Calculated properties

With r2SCAN meta-GGA, we obtain for Sr2CaGeO (P4/mmm) a unit cell volume of 120.5 Å³ and a number of atoms in the cell of 5.
Calculations on Ca2PbBr6 (calcium lead bromide) (C2/m, no. 12) with vdW-DF2 yield a unit cell volume of 661.8 Å³ and a number of formula units Z of 2.
With PET-OMat-S (machine-learned potential), we obtain for AuIn5 intermetallic (P4/mmm, no. 123) a unit cell volume of 154.5 Å³ and a number of formula units Z of 1.
With DFT (PBEsol), we obtain for NiAg (P-6m2) a unit cell volume of 27.19 Å³ and a number of formula units Z of 1.
Calculations on titania (Pbcn, no. 60) with r2SCAN meta-GGA yield a unit cell volume of 372.2 Å³ and a number of atoms in the cell of 36.
With SevenNet-0 (machine-learned potential), we obtain for Cs2SrSnGeSe4 (Cm, no. 8) a unit cell volume (18 atoms) of 644.1 Å³.
With r2SCAN-L, we obtain for ZrTaW4 (P63mc) a unit cell volume of 217.0 Å³ and a number of formula units Z of 2.
With r2SCAN meta-GGA, we obtain for MoMnIr6 intermetallic (P-6m2, no. 187) (remark: not the ground state) a unit cell volume of 113.5 Å³ and a number of atoms in the cell of 8.